According to r²SCAN, BaEuSn (Pnma, no. 62) has a magnetic moment of 0.00 μB per atom. At the BEEF-vdW level, triclinic copper tungstate (P-1, no. 2) (remark: in its own antiferromagnetic order) shows a magnetic moment of 0.00 μB per atom. At the r²SCAN level, Ho2ZrRe2Si3 (Cmcm, no. 63) (remark: 4f moments left out) shows a magnetic moment of 0.00 μB per atom. At the r2SCAN+U level, CsBa2Cr2F11 (I4/mmm, no. 139) shows a magnetic moment of 0.00 μB per atom.